According to r2SCAN, quasi-harmonic to first order, at constant pressure, with the electrons' part, if any, CsCl-type MgDy has a heat capacity at constant pressure at room temperature (r2SCAN) of 49.8 J/(mol K).
At the r2SCAN, quasi-harmonic to first order, at constant pressure, with the electrons' part, if any level, Al2Si2O7 [C2/c] shows a heat capacity at constant pressure at room temperature (r2SCAN) of 167 J/(mol K).
At the r2SCAN+rVV10, quasi-harmonic to first order, at constant pressure, with the electrons' part, if any level, Nb3S2 [I4/mmm] shows a heat capacity at constant pressure at room temperature (r2SCAN) of 115.5 J/(mol K).
According to r2SCAN, quasi-harmonic to first order, at constant pressure, with the electrons' part, if any, tetragonal germanium dioxide (GeO2) has a heat capacity at constant pressure at room temperature (r2SCAN) of 51.3 J/(mol K). Measurements on GeO2 (P42/mnm) find a heat capacity of 50.166 J/(mol K) (tetragonal, 298 K).
At the r2SCAN, quasi-harmonic to first order, at constant pressure, with the electrons' part, if any level, LiEuSn [Pnma] shows a heat capacity at constant pressure at room temperature (r2SCAN) of 74.1 J/(mol K).
According to r2SCAN, quasi-harmonic to first order, at constant pressure, with the electrons' part, if any, ε-iron monosilicide (FeSi) [P213] has a heat capacity at constant pressure at room temperature (r2SCAN) of 43.6 J/(mol K). Experiment gives it a heat capacity of 49.2 J/(mol K) (298 K).
At the r2SCAN, quasi-harmonic to first order, at constant pressure, with the electrons' part, if any level, Ga2La2Ge3 [C2/m] shows a heat capacity at constant pressure at room temperature (r2SCAN) of 173.6 J/(mol K).
At the r2SCAN, quasi-harmonic to first order, at constant pressure, with the electrons' part, if any level, silver indium sulfide (AgInS2) [R-3m] shows a heat capacity at constant pressure at room temperature (r2SCAN) of 98.8 J/(mol K).
According to r2SCAN+rVV10, quasi-harmonic to first order, at constant pressure, with the electrons' part, if any, AlIn3Cs4Si2P8 [P21212] has a heat capacity at constant pressure at room temperature (r2SCAN) of 410 J/(mol K).
At the r2SCAN+rVV10, quasi-harmonic to first order, at constant pressure, with the electrons' part, if any level, Mg2ZnS3 [Cc] shows a heat capacity at constant pressure at room temperature (r2SCAN) of 132.6 J/(mol K).
At the r2SCAN, quasi-harmonic to first order, at constant pressure, with the electrons' part, if any level, anatase-type zirconia (ZrO2) [I41/amd] shows a heat capacity at constant pressure at room temperature (r2SCAN) of 57.6 J/(mol K). Experimentally, ZrO2 (phase not stated) has a heat capacity of 56.1 J/(mol K) (300 K, tabulated as constant-volume specific heat).
At the r2SCAN, quasi-harmonic to first order, at constant pressure, with the electrons' part, if any level, HfTiWAu [P4/nmm] shows a heat capacity at constant pressure at room temperature (r2SCAN) of 99.2 J/(mol K).
At the r2SCAN+rVV10, quasi-harmonic to first order, at constant pressure, with the electrons' part, if any level, Sc5Se7 [P-1] shows a heat capacity at constant pressure at room temperature (r2SCAN) of 288 J/(mol K).
At the r2SCAN, quasi-harmonic to first order, at constant pressure, with the electrons' part, if any level, monoclinic yttrium oxytungstate (Y2WO6) shows a heat capacity at constant pressure at room temperature (r2SCAN) of 172.8 J/(mol K).
According to r2SCAN, quasi-harmonic to first order, at constant pressure, with the electrons' part, if any, Zn9Pd2Y3 [Immm] has a heat capacity at constant pressure at room temperature (r2SCAN) of 350 J/(mol K).
According to r2SCAN, quasi-harmonic to first order, at constant pressure, with the electrons' part, if any, Ba7Cl2F12 [P-6] has a heat capacity at constant pressure at room temperature (r2SCAN) of 510 J/(mol K).